Task: estimate the RPA+ on r2SCAN's orbitals result for N interstitial migration in rhombohedral LAO (singly negative) (remark: this method missed its lab check).
Answer: three-dimensional diffusion barrier 1.22 eV

Task: estimate the DFT-r2SCAN result for HfNbRh6 in P4/mmm.
Answer: absorption cross section per unit volume of a small sphere in water from 400 to 700 nm 8.3 μm²/μm³ and absorption cross section per unit volume of a small sphere in water from 700 to 1350 nm 3.6 μm²/μm³